Simulation summary

Crystal	Space group	Method	Result
K2LiVO4	C2/m	PBE	cell volume (Z = 4) 508.2 Å³
BaErMn2O5	P4/nmm	r2SCAN+U	cell volume (18 atoms) 232.7 Å³
LaPd2Pt2Ag	Imm2	HSEsol	cell volume (Z = 2) 214.4 Å³
MnPtNi2	P4/mmm	LDA	cell volume (4 atoms) 46.71 Å³; volume per atom 11.68 Å³
Nb4CN3	P-6m2	r2SCAN+D3(BJ)-ATM	cell volume (Z = 1) 87.92 Å³
RbKHgZnAs2	P3m1	r2SCAN+rVV10	cell volume 172.4 Å³; number of formula units Z 1
pyrite PtP2	-	LDA	cell volume (Z = 4) 182.1 Å³; volume per atom 15.18 Å³
Ca2LaGa4	Immm	r2SCAN	cell volume 354.9 Å³; number of formula units Z 2; volume per atom 25.35 Å³
Cd3Hg4STe6	R3m	PET-OMAD-S (machine-learned potential)	cell volume (hexagonal axes, 42 atoms) 1387 Å³
CaPr2Y2Pt2Bi	I-42m	r2SCAN	cell volume (Z = 4) 887.0 Å³
LuNi4Cu3O12	Im-3	r2SCAN	cell volume (Z = 2) 361.2 Å³
Zr3Ti	Imm2	r2SCAN	cell volume (8 atoms) 175.9 Å³
ordered K0.25Li0.75Br	Pm-3m	PBEsol	cell volume (8 atoms) 199.1 Å³
PdAu	R-3m	SevenNet-l3i5 (machine-learned potential)	cell volume (hexagonal axes) 100.6 Å³; number of formula units Z 3
ScSbTe	Pnma	HSEsol	cell volume (Z = 4) 293.3 Å³
Ge2Te5	C2/m	HSE06	cell volume (Z = 2) 461.3 Å³; volume per atom 32.95 Å³